Calculated properties

- ordered Cd0.6Zn0.4Se0.4Te0.6 (space group Imm2), biaxially strained by -2% in the (010) plane: DFT-HSE06 unit cell dimension a 4.294 Å, b-axis lattice constant 4.479 Å, cell parameter along the c axis 30.57 Å, D_calc 5.697 g cm⁻³, average nearest-neighbor distance 2.647 Å, minimum first-shell distance around Te 2.655 Å